NiCuAl in P4mm | r2SCAN | density 7.08 g cm⁻³ | decomposition energy ΔEd (compound minus competing phases) 66 meV/atom | cohesive energy 4.43 eV/atom | DOS(EF) 0.40 per eV per atom
La11CeAu12Bi16 in P-4 | HSEsol | magnetization M 0.03 μB/atom
ScCo3B2 in P6/mmm | mBEEF (remark: doubtful: it includes the strain energy of another functional's geometry) | formation energy -0.49 eV/atom
CaLa2Ta2N6 in I4/mmm | HSE06+SOC | S (undoped, τ ∝ 1/DOS, 600 K) -554 μV K⁻¹ | S (undoped, τ ∝ 1/DOS, 900 K) -333 μV K⁻¹
chalcopyrite AgGaS2 in I-42d, (110) surface, ending in S over AgGa, from the bulk band edges | r2SCAN | E_vac − E_CBM 4.50 eV
Nb5Mo4Ru in P4/mmm | r2SCAN | worst-axis resistivity scaling figure of merit ρ0 × λ 15.1 ×10⁻¹⁶ Ω m²
Rh4In3Al in P4/mmm | r2SCAN | free-carrier plasma frequency 4.96 eV | rms electron group velocity at EF 7.32 ×10⁵ m/s | λ × ρ0 16.5 ×10⁻¹⁶ Ω m² | lowest free-carrier plasma energy 4.71 eV | highest plasma frequency ωp in any direction 5.43 eV | figure of merit ρλ along the optimal transport axis 12.2 ×10⁻¹⁶ Ω m²
BaAuGa3 in I4mm | r2SCAN | shortest Au–Ga distance 2.64 Å | shortest Ba–Ga distance 3.43 Å
Si2Sb2Te in P21/m | r²SCAN+rVV10 | atomic volume 29.5 A^3/atom
Zr2FeCo3 in R-3m, (02-21) face | r2SCAN | E_vac − EF 3.84 eV
Ba5GeBi2 in Pnma | r²SCAN+rVV10 shifted to the HSE06 gap | theoretical optical absorption onset relative to Eg 0.09 eV | direct absorption edge (α = 10 μm⁻¹) 1.22 eV | α_dir(589 nm) 42 per μm | ideal solar cell efficiency for a 0.5 μm thick absorber with direct absorption only 23.7 %
Hf3O5 in P-1 | r2SCAN | density 10.52 g cm⁻³ | decomposition energy ΔEd (compound minus competing phases) 71 meV/atom | cohesive energy 7.66 eV/atom | DOS(EF) 0.06 per eV per atom
Hf3TaFe8 in R3m | r2SCAN | free-carrier plasma frequency 3.52 eV | rms electron group velocity at EF 3.68 ×10⁵ m/s | λ × ρ0 15.3 ×10⁻¹⁶ Ω m² | lowest free-carrier plasma energy 3.42 eV | highest plasma frequency ωp in any direction 3.57 eV | figure of merit ρλ along the optimal transport axis 14.9 ×10⁻¹⁶ Ω m²
ilmenite-type CaSnO3, V(O)^{0}, O-rich growth conditions | HSE06 | defect formation enthalpy ΔHf 4.57 eV
InAlSb2 in P-4m2, Sb on Al's site, in the growth that favours it most | r²SCAN+rVV10 with HSE06 band edges | E_f(q = +2, EF = E_VBM) 0.56 eV | E_f(q = +1, EF = E_VBM) 0.77 eV | E_f(q = 0, EF = E_VBM) 1.39 eV | E_f(q = -1, EF = E_VBM) 2.70 eV | E_f(q = -2, EF = E_VBM) 4.04 eV
K4HF3 in Pm-3m | HSE06 | theoretical band gap 5.48 eV
Cu2O in I41/amd | r2SCAN | splitting of the top two valence bands 0.00 eV
CaAl2SiO6 in Cc | PBEsol | formation energy -3.09 eV/atom [observed: CaAl2SiO6 (Ca-Al pyroxene, C2/c): formation enthalpy -3279 kJ/mol (298 K)]
Mn5Pd in Cmmm | r2SCAN | magnetization M 0.00 μB/atom
Y2ZnGeO6 in R3 | HISS+SOC | atomic volume 11.3 A^3/atom
Sc3Al4Si2 in P-62m | r2SCAN | theoretical band gap 0.00 eV
Sc4NbCo5 in P4/mmm | r2SCAN | Sc 3d electron count per atom (filled states) 2.0 | occupied Sc 3d band centre relative to EF -1.73 eV | Nb 4d electron count per atom (filled states) 4.4 | occupied Nb 4d band centre relative to EF -2.78 eV | Co 3d electron count per atom (filled states) 7.8 | occupied Co 3d band centre relative to EF -1.95 eV
NaCaI3 in P-6c2 | r²SCAN+rVV10 | average Na Bader charge 0.87 e | average Ca Bader charge 1.51 e | average I Bader charge -0.79 e
Sr2MnSnCl8 in P2/m | r²SCAN+U+rVV10 | average electron effective mass 1.50 m_e
Lu3SnC in Pm-3m | r2SCAN | imaginary part of the interband dielectric function at 3 eV 11 | imaginary part of the interband dielectric function at 5 eV 5.2
AgAlTeSe in I212121, Mg(Al), at the allowed chemical potentials that minimize its formation energy | r²SCAN+rVV10 with HSE06 band edges | midgap formation energy 0.65 eV
CrGe2F6 in P-1, ultrathin sheet, N = 2 layers | HISS | surface IP 6.12 eV
GaTaO4 in Pnc2 | PBEsol | highest Γ-point phonon frequency of the simulation cell 850.7 cm^-1
Rh2NiAl in P4/mmm | HSEsol | min. optical phonon freq. at Γ (imag. as negative) 144.6 cm^-1
La2Cu4Ga3Sn in P-4m2 | r2SCAN | average La Bader charge 1.53 e | average Cu Bader charge -0.51 e | average Ga Bader charge -0.27 e | average Sn Bader charge -0.20 e
Nb10Ge6B in P-31m | r2SCAN | magnitude of the B quadrupole coupling constant 0.310 MHz | highest-frequency B NQR line 0.155 MHz
Nb12VAl3 in Pmmm | r2SCAN | worst-axis resistivity scaling figure of merit ρ0 × λ 16.3 ×10⁻¹⁶ Ω m² | degree of spin polarization of the current -4 %